Within r2SCAN-L, NiGe [Pm3̄m] is found to have a unit cell volume (Z = 1) of 25.92 Å³.
Hf2AlB6 [P6/mmm] was studied in PBEsol, where its unit-cell volume (9 atoms) equals 83.84 Å³.
FeCo₃Mn₄ [P4/mmm] was studied in MEAM (force field), where its unit-cell volume equals 92.20 Å³ and its number of atoms in the cell equals 8.
rock-salt TiN [Fm-3m] was studied in PBE, where its cell volume V equals 76.92 Å³ and its number of atoms in the cell equals 8.
ZnRhZr [P6̄2m] was studied in r2SCAN, where its unit cell volume equals 150.3 Å³, its number of formula units Z equals 3 and its volume per atom equals 16.70 Å³.
Within HSE06, Y₂BaO₄ [Pnma] is found to have a volume of the unit cell (Z = 4) of 433.2 Å³.
Ga₂Gd [P6₃/mmc] was studied in PBE, where its unit cell volume equals 130.1 Å³ and its number of formula units Z equals 2.
Within r2SCAN, Pd₂KAs [R3̄m] is found to have a conventional cell volume (hexagonal axes, Z = 6) of 629.0 Å³.
NaRbH₂ [Amm2] was studied in r2SCAN+D4, where its cell volume equals 485.7 Å³, its number of atoms in the cell equals 24 and its volume per atom equals 20.24 Å³.
Within PET-OMAD-S (machine-learned potential), AgAu₆ [C2/m] is found to have a unit cell volume of 236.5 Å³ and a number of formula units Z of 2.
B2NP [P-6m2] was studied in LDA, where its cell volume V (Z = 1) equals 46.88 Å³ and its volume per atom equals 11.72 Å³.
ScCuO₂ [C2/m] was studied in r2SCAN, where its cell volume equals 102.6 Å³ and its number of formula units Z equals 2.
Within SevenNet-l3i5 (machine-learned potential), Zn₂Au₂LaMg [C2/m] is found to have a volume of the unit cell (12 atoms) of 253.2 Å³ and a volume per atom of 21.10 Å³.
Within r2SCAN+U, Mn₇Mg₈CuO₂₄ [P1̄] is found to have a conventional cell volume (Z = 2) of 774.4 Å³.
Al₂Co₃Mn₃Y₄ [P6̄m2] was studied in r2SCAN, where its unit cell volume equals 218.3 Å³ and its number of formula units Z equals 1.
Mn3Fe3PdNi [C2/m] was studied in PBEsol, where its unit cell volume equals 190.6 Å³ and its number of formula units Z equals 2.
In₂SSe₂ [Cc] was studied in PET-OMAD-S+D3(BJ) (machine-learned potential), where its cell volume V equals 522.9 Å³ and its number of atoms in the cell equals 20.
Within r2SCAN, CuLaCaS₃ [Cmcm] is found to have a cell volume V (24 atoms) of 541.0 Å³.
bcc Ca was studied in PBE, where its volume of the unit cell (2 atoms) equals 84.34 Å³.
Within r2SCAN, TaScO₄ [C2/m] is found to have a conventional cell volume (24 atoms) of 327.8 Å³ and a volume per atom of 13.66 Å³.
Within PBEsol, K3P [P63/mmc] is found to have a conventional cell volume (8 atoms) of 274.3 Å³.
Ni₃CoMg₂ [P6₃/mmc] was studied in r2SCAN, where its unit cell volume equals 155.3 Å³ and its number of atoms in the cell equals 12.
SnWO5 [I4mm] was studied in PBE, where its volume of the conventional unit cell equals 267.8 Å³, its number of atoms in the cell equals 14 and its volume per atom equals 19.12 Å³.
In₂Ti₆O [Fm3̄m] was studied in PBEsol, where its unit-cell volume equals 563.0 Å³ and its number of atoms in the cell equals 36.